Simulation summary

| Crystal | Space group | Case | Theory | Result |
|---|---|---|---|---|
| Ca2Rh4PtB4 | No. 69 | - | r2SCAN | principal component of the electric field gradient at the calcium site -3.05 ×10²¹ V/m²; Ca-site field-gradient asymmetry parameter 0.79; size of the Ca NMR quadrupolar coupling CQ 3.01 MHz; highest pure quadrupole resonance frequency of calcium 0.602 MHz; principal component of the electric field gradient at the boron site 0.80 ×10²¹ V/m²; B-site field-gradient asymmetry parameter 0.67 |
| PdRhO3 | No. 65 | - | r2SCAN | formation enthalpy -0.72 eV atom⁻¹ |
| ScPSe3S | No. 2 | - | HSE06 | calculated band gap 1.89 eV |
| ZnIn2Te4 (100) surface | No. 82 | Te-terminated, with Te and ZnIn2 beneath, from the bulk band edges | r2SCAN+rVV10 | surface electron affinity (EA) 4.45 eV |